Computed values

compound & method & remark & valence band offset ΔE$_{v}$ (positive if lower in the substrate) [eV] & conduction band offset ΔE$_{c}$ (positive if lower in the substrate) [eV] \\
\hline
R-3c Cr2O3(0001) on P-3m1 BaMg2Sb2(0001) & r2SCAN+rVV10 with HSE06 band edges & - & -2.42 & 0.95 \\
F-43m BeTe(110) on R3m BaTiO3(11-20) & r2SCAN+rVV10 with HSE06 band edges & - & 3.61 & 2.32 \\
MgGeAs$_{2}$ (100) [I$\bar{4}$2d]/AlGaAs$_{2}$ (001) [P$\bar{4}$m2] [zincblende (100)] heterojunction, coincidence cell 3 & r2SCAN+rVV10 with dielectric-dependent hybrid r2SCAN band edges & not checked against measurements & -0.06 & -0.23 \\
P63mc CuI(0001)A on P63/mmc MoSe2(0001) & r2SCAN+rVV10 with HSE06 band edges & - & 0.645 & 1.84 \\